DFT results

With r²SCAN, we obtain for OsNdO4 (Pna21) (remark: 4f levels left out) a computed non-polar reference's band gap of 0.80 eV. Calculations on ScMg2SbO6 (R3) with r²SCAN yield a computed non-polar reference's band gap of 4.61 eV.